Simulation summary

With r2SCAN meta-GGA, we obtain for rhombohedral Mg<sub>3</sub>Ni<sub>3</sub>Al<sub>2</sub> [R-3m] a unit-cell volume (hexagonal axes) of 1053 Å³ and a number of atoms in the cell of 72.